1. HgZr3 (Pm-3m): r²SCAN net magnetic moment μ 0.00 μB/atom
2. Pb4Te3Se (Pm-3m): HSE06 calculated minimum direct band gap 0.43 eV
3. Rb2PdBr4 (P4/mmm), on the lattice of K2PdBr4: PBEsol (remark: doubtful) static dielectric constant 5.0
4. NbOBr2 (Imm2): r2SCAN+D4 ρ_calc 4.51 g/cm3, ΔE vs. competing phases 9 meV per atom
5. GeSSe (Cc): PET-OMAD-S (machine-learned potential) frequency of the lowest Γ-point optical mode (negative values denote imaginary frequencies) 62.07 cm^-1
6. MnFeO2(OH)2 (P21): r2SCAN+U net magnetic moment μ 0.00 μB/atom
7. AlAuRb2C6 (Pmm2): r²SCAN net magnetic moment μ 0.00 μB/atom
8. Cd2AuRh (Fm-3m): r²SCAN ρ_calc 12.56 g/cm3, cohesive energy 2.91 eV atom⁻¹, total DOS at the Fermi energy 0.50 per eV per atom
9. RbNaMo3O10 (Pnma): HSE06 calculated Eg 4.30 eV
10. ZnMgO2 (P4/mmm), biaxial ε∥ = +2.4%, (001) plane: PW91 atomic volume 10.1 Å³/atom
11. GaInScN3 (P3m1): PBEsol directionally averaged hole effective mass (harmonic mean) 0.667 m_e, Hill shear modulus 106.3 GPa, Young's modulus (Voigt–Reuss–Hill average) 271.7 GPa, C11 377.6 GPa, C12 139.5 GPa
12. Cs3PbF5 (Pm): r²SCAN net magnetic moment μ 0.00 μB/atom